FeCo2Pd2 (space group I4/mmm) was studied in GGA-PBE, where its magnetic moment equals 6.93 μB per formula unit.